We ran r2SCAN+rVV10 on Hg2Au4S3 (Ibam) and found that its volume of the conventional unit cell is 794.2 Å³ and its number of formula units Z is 4. When CdBe2Se3 (Fdd2) is calculated with r2SCAN+rVV10, the volume of the conventional unit cell (Z = 16) is 1945 Å³. We ran GGA-PBEsol on MnIn2Al6 (P-62c) and found that its volume of the conventional unit cell (Z = 2) is 316.0 Å³. When BaCoHfO4 (I4mm) is calculated with GGA-PBEsol, the volume of the conventional unit cell (14 atoms) is 181.0 Å³ and the volume per atom is 12.93 Å³. When Co4Ni3Pt3Cu2 (I4/mmm) is calculated with r2SCAN+rVV10, the volume of the conventional unit cell is 287.1 Å³ and the number of formula units Z is 2. We ran r²SCAN on In2TeSe (R-3m) and found that its volume of the conventional unit cell (hexagonal axes) is 332.4 Å³ and its number of formula units Z is 3. When Li2Pb2Te3 (P-3m1) is calculated with r²SCAN, the volume of the conventional unit cell (Z = 1) is 212.1 Å³. When TlCaBr3 (Pm-3m) is calculated with PET-MAD-S 1.6 (machine-learned potential), the volume of the conventional unit cell (5 atoms) is 178.3 Å³ and the volume per atom is 35.65 Å³. When RuCo2NiSi8 (P4/mmm) is calculated with SevenNet-l3i5 (machine-learned potential), the volume of the conventional unit cell (Z = 1) is 161.6 Å³. We ran LDA on Fe2PtNi (Pmmm) and found that its volume of the conventional unit cell is 47.13 Å³, its number of formula units Z is 1 and its volume per atom is 11.78 Å³. When CaBiBr2 (P-3m1) is calculated with r2SCAN+rVV10, the volume of the conventional unit cell (Z = 2) is 275.6 Å³. We ran SevenNet-0 (machine-learned potential) on SiGe (Cm) and found that its volume of the conventional unit cell is 437.5 Å³ and its number of formula units Z is 10. When ordered Ba2Si0.5Ge0.5S2Se2 (Pm) is calculated with GGA-PBEsol, the volume of the conventional unit cell (14 atoms) is 391.0 Å³. When Ni3In2Ge (P6/mmm) is calculated with HSE, the volume of the conventional unit cell is 96.04 Å³, the number of formula units Z is 1 and the volume per atom is 16.01 Å³. When In6P3As2Sb (P-4m2) is calculated with SevenNet-l3i5 (machine-learned potential), the volume of the conventional unit cell is 349.6 Å³ and the number of atoms in the cell is 12. We ran GGA-PBEsol on ordered Na0.5Li0.5Mn2S4 (F-43m) and found that its volume of the conventional unit cell is 970.4 Å³ and its number of atoms in the cell is 56. We ran GGA-PBE on HInO2 (Pmn21) and found that its volume of the conventional unit cell is 83.37 Å³, its number of atoms in the cell is 8 and its volume per atom is 10.42 Å³. We ran HSE03 on Sn3Si4Ge2C3 (Cm) and found that its volume of the conventional unit cell is 442.5 Å³ and its number of formula units Z is 2. When ordered AlSb0.25P0.75 (P21) is calculated with r²SCAN, the volume of the conventional unit cell is 331.8 Å³ and the number of atoms in the cell is 16. We ran r2SCAN+rVV10 on Rb2BrCl5 (R-3m) and found that its volume of the conventional unit cell (hexagonal axes, 24 atoms) is 684.2 Å³. When Fe3Ag3Ga2 (Pmmm) is calculated with GGA-PBE, the volume of the conventional unit cell is 119.2 Å³, the number of atoms in the cell is 8 and the volume per atom is 14.90 Å³. We ran r2SCAN+U on KCuCrF6 (P4mm) and found that its volume of the conventional unit cell (Z = 1) is 125.3 Å³. When YScInN3 (Imm2) is calculated with SevenNet-l3i5 (machine-learned potential), the volume of the conventional unit cell is 158.3 Å³ and the number of formula units Z is 2. When NdPuN2I (P21/m) is calculated with r²SCAN, the volume of the conventional unit cell (Z = 2) is 238.8 Å³.